First-principles data

[PBEsol] As4 Ge1 Hg2 Sn1 in I-4: unit cell volume = 427.1 Å³, number of formula units Z = 2
[PBEsol] MoO2 in Fm-3m: unit cell volume (12 atoms) = 118.2 Å³
[r2SCAN+SOC] Au4 Ca1 P4 Sr3 in C2/m: unit cell volume = 538.8 Å³, number of atoms in the cell = 24
[r²SCAN] Ge23 N32 W1 in R-3m: unit cell volume (hexagonal axes, 168 atoms) = 1682 Å³
[r²SCAN] Cu1 Mo1 V2 in Fm-3m: unit cell volume (16 atoms) = 215.5 Å³, volume per atom = 13.47 Å³
[LDA] Ni1 O1 in P4/nmm: unit cell volume (4 atoms) = 38.44 Å³
[r2SCAN+rVV10] wolframite InNbO4: unit cell volume = 144.0 Å³, number of atoms in the cell = 12
[SevenNet-l3i5 (machine-learned potential)] As2 Au1 In1 in P4/mmm: unit cell volume = 85.48 Å³, number of formula units Z = 1
[PBEsol] Al1 Cs2 H5 in P4/mmm: unit cell volume = 150.6 Å³, number of formula units Z = 1
[r²SCAN] B3 Hf1 W2 in Cmcm: unit cell volume (24 atoms) = 263.3 Å³, volume per atom = 10.97 Å³
[r²SCAN] Ba6 O25 Sr4 V6 in P1: unit cell volume (41 atoms) = 700.7 Å³, volume per atom = 17.09 Å³
[PBEsol] Al1 Cu1 Ni1 Ti1 in Imm2: unit cell volume = 102.0 Å³, number of atoms in the cell = 8